First-principles data

Task: estimate the r²SCAN result for Ni4Rh4Cu (space group I4/mmm).
Answer: convex hull distance ΔE_hull 35 meV/atom, atomization energy per atom 4.89 eV/atom, electronic density of states at the Fermi level N(EF) 1.00 per eV per atom, band value of the electronic specific heat coefficient 21.15 mJ/(mol K²) and density 10.62 g/cm³

Q: What does r²SCAN give for Sc4P2SeS (space group I-4m2)?
A: The convex hull distance ΔE_hull is 21 meV/atom, the atomization energy per atom is 5.44 eV/atom, the electronic density of states at the Fermi level N(EF) is 0.37 per eV per atom, the band value of the electronic specific heat coefficient is 6.96 mJ/(mol K²) and the density is 3.87 g/cm³.

Q: What does GGA-PBEsol give for MgLuNO (space group P4/mmm)?
A: The lowest zone-center optical phonon frequency (negative if imaginary) is 147.5 1/cm, the coefficient of linear expansion at 300 K averaged over the three principal axes is 11.75 ppm/K, the α⊥c(300 K) is 15.78 ppm/K, the CTE ∥ c at 300 K is 3.693 ppm/K, the Grüneisen γ(300 K) is 2.039 and the isobaric heat capacity Cp at T = 300 K is 83.40 J/(mol K).

Q: What does r²SCAN give for Y2Cr2C3 (space group C2/m)?
A: The constant-volume heat capacity at 50 K is 18.2 J/(mol K), the constant-volume heat capacity at 100 K is 56.7 J/(mol K), the constant-volume heat capacity at 200 K is 108.5 J/(mol K), the constant-volume heat capacity at 298 K is 135.8 J/(mol K), the constant-volume heat capacity at 600 K is 163.1 J/(mol K) and the constant-volume heat capacity at 1000 K is 170.1 J/(mol K).

In the lab, BI3 (P63/m) shows a standard entropy of 227 J/(mol K) (298 K).
Task: estimate the r2SCAN+rVV10 result for BI3 (space group P63/m).
Answer: vibrational entropy S_vib at T = 50 K 56.0 J/(mol K), vibrational entropy S_vib at T = 100 K 98.8 J/(mol K), vibrational entropy S_vib at T = 200 K 150.8 J/(mol K), vibrational entropy S_vib at T = 298 K 184.4 J/(mol K), vibrational entropy S_vib at T = 600 K 249.2 J/(mol K) and vibrational entropy S_vib at T = 1000 K 298.8 J/(mol K)

Q: What does r²SCAN give for Ca4Rh7Bi6 (space group Im-3m)?
A: The convex hull distance ΔE_hull is 0.0 meV/atom, the atomization energy per atom is 4.09 eV/atom, the electronic density of states at the Fermi level N(EF) is 0.36 per eV per atom, the band value of the electronic specific heat coefficient is 14.4 mJ/(mol K²), the density is 9.90 g/cm³ and the formation energy E_f calculated with spin–orbit coupling (SOC) is -0.514 eV/atom.

Experimentally, PdS2 (Pbca) has a heat capacity of 15.748 cal/(mol K) (298 K).
Task: estimate the r2SCAN+rVV10 result for PdS2 (space group C2/m).
Answer: constant-volume heat capacity at 50 K 16.2 J/(mol K), constant-volume heat capacity at 100 K 35.7 J/(mol K), constant-volume heat capacity at 200 K 58.2 J/(mol K), constant-volume heat capacity at 298 K 66.3 J/(mol K), constant-volume heat capacity at 600 K 72.6 J/(mol K) and constant-volume heat capacity at 1000 K 74.1 J/(mol K)

Task: estimate the r²SCAN result for ZrPd4Zn5 (space group P4/mmm).
Answer: convex hull distance ΔE_hull 42 meV/atom, atomization energy per atom 3.47 eV/atom, electronic density of states at the Fermi level N(EF) 0.39 per eV per atom, band value of the electronic specific heat coefficient 9.1 mJ/(mol K²) and density 9.48 g/cm³